DFT results

CaSn4Te5 [Immm] by r2SCAN + SOC (remark: The undoped crystal's own electrons and holes change the coefficient by 10 μV/K or more up to 10¹⁸ per cm³ at 600 K and up to 10¹⁹ at 900 K, and the second set's often at heavier doping and lower temperature too. Those values hang on the gap, and on giving electrons and holes the same relaxation time. r2SCAN usually makes a gap too narrow. HSE06 gives these bands a gap of 0.40 eV) => 300 K intrinsic carrier concentration 9.1e+15 per cm³, 600 K intrinsic carrier concentration 6e+17 per cm³, 900 K intrinsic carrier concentration 4.7e+18 per cm³